Computed values

Within r²SCAN, Cr₂MoPd₉ in P4/mmm is found to have a maximum ρλ over the transport axes of 15.6 ×10⁻¹⁶ Ω m².

Within r²SCAN, Al₃C₃Mn₄Mo₂ in C2/c is found to have a maximum ρλ over the transport axes of 30.7 ×10⁻¹⁶ Ω m² and a charge-current spin polarization Pj of 1 %.

Within r²SCAN, Ge₃Sr₂Zn in Fmmm is found to have a maximum ρλ over the transport axes of 67.7 ×10⁻¹⁶ Ω m².

Hf₂PdSi₂ in P4/mbm was studied in r²SCAN, where its maximum ρλ over the transport axes equals 35.3 ×10⁻¹⁶ Ω m².

Ba₂Zn₁₇ in R3̄m was studied in r²SCAN, where its maximum ρλ over the transport axes equals 21.7 ×10⁻¹⁶ Ω m².

Within r²SCAN, AlLa₄ in C2/m is found to have a maximum ρλ over the transport axes of 36.1 ×10⁻¹⁶ Ω m² and a charge-current spin polarization Pj of -2 %.

Within r²SCAN, Ba₂CaGe₃Pd₄ in P4̄m2 is found to have a maximum ρλ over the transport axes of 38.3 ×10⁻¹⁶ Ω m².

AsNSbSr₄ in Cmcm was studied in r2SCAN+rVV10, where its maximum ρλ over the transport axes equals 74.7 ×10⁻¹⁶ Ω m² and its charge-current spin polarization Pj equals -29 %.

CeCrGe3 in P63/mmc was studied in r²SCAN, where its maximum ρλ over the transport axes equals 94.9 ×10⁻¹⁶ Ω m².

Within r²SCAN, CGaTeY₄ in Cmcm is found to have a maximum ρλ over the transport axes of 39.3 ×10⁻¹⁶ Ω m².

Within r²SCAN, AlTa₅ in Cmmm is found to have a maximum ρλ over the transport axes of 17.3 ×10⁻¹⁶ Ω m².

Within r²SCAN, PtRhY₂ in Pmc2₁ is found to have a maximum ρλ over the transport axes of 22.9 ×10⁻¹⁶ Ω m².

Within r²SCAN, Ca2Rh2Ga3Sn in Cm is found to have a maximum ρλ over the transport axes of 23.2 ×10⁻¹⁶ Ω m².

Within r²SCAN, Ti4Ir5Al in P4/mmm is found to have a maximum ρλ over the transport axes of 47.3 ×10⁻¹⁶ Ω m².

Within r²SCAN, PdRhSn₂ in Pmc2₁ is found to have a maximum ρλ over the transport axes of 34.3 ×10⁻¹⁶ Ω m².

Al₃Co₄Si in P4/mmm was studied in r²SCAN, where its maximum ρλ over the transport axes equals 14.4 ×10⁻¹⁶ Ω m² and its charge-current spin polarization Pj equals 33 %.

HfPd2Au4 in C2/m was studied in r²SCAN, where its maximum ρλ over the transport axes equals 47.0 ×10⁻¹⁶ Ω m².

Within r²SCAN, IrNi₃Y₃ in Cmcm is found to have a maximum ρλ over the transport axes of 37.5 ×10⁻¹⁶ Ω m².

Within r2SCAN+rVV10, GaSb₂Y₆ in P6̄2m is found to have a maximum ρλ over the transport axes of 61.8 ×10⁻¹⁶ Ω m² and a charge-current spin polarization Pj of 12 %.

Within r²SCAN, Al₅La₂Pt₄ in Fmmm is found to have a maximum ρλ over the transport axes of 31.3 ×10⁻¹⁶ Ω m².

Within r²SCAN, NiPb₃Tb₅ in P6₃/mcm is found to have a maximum ρλ over the transport axes of 38.8 ×10⁻¹⁶ Ω m².

Ag₂AlGa₈ in C2/m was studied in r²SCAN, where its maximum ρλ over the transport axes equals 19.0 ×10⁻¹⁶ Ω m².

Within r2SCAN+rVV10, Ba₂NPtSb in P4/mmm is found to have a maximum ρλ over the transport axes of 589 ×10⁻¹⁶ Ω m².

LaZrAs2 in R-3m was studied in r²SCAN, where its maximum ρλ over the transport axes equals 18.7 ×10⁻¹⁶ Ω m².

Cu₂MgSbSe₄ in I4̄2m was studied in r2SCAN+rVV10, where its maximum ρλ over the transport axes equals 75.0 ×10⁻¹⁶ Ω m².

AgPdZr₄ in Cmmm was studied in r²SCAN, where its maximum ρλ over the transport axes equals 24.0 ×10⁻¹⁶ Ω m².

Within r2SCAN+rVV10, I₃RhSr₄ in P2/c is found to have a maximum ρλ over the transport axes of 133 ×10⁻¹⁶ Ω m².

CoNi₅Te₁₂ in C2/m was studied in r2SCAN+rVV10, where its maximum ρλ over the transport axes equals 33.9 ×10⁻¹⁶ Ω m².

Within r²SCAN, Fe₂Lu in P6₃/mmc is found to have a maximum ρλ over the transport axes of 21.8 ×10⁻¹⁶ Ω m² and a charge-current spin polarization Pj of 48 %.

GaIr₃La₃ in Cmcm was studied in r²SCAN, where its maximum ρλ over the transport axes equals 63.3 ×10⁻¹⁶ Ω m².

GaIn₂Pd₄Sr in R3̄m was studied in r²SCAN, where its maximum ρλ over the transport axes equals 22.8 ×10⁻¹⁶ Ω m².

AlInLa₂ in Imm2 was studied in r²SCAN, where its maximum ρλ over the transport axes equals 23.9 ×10⁻¹⁶ Ω m².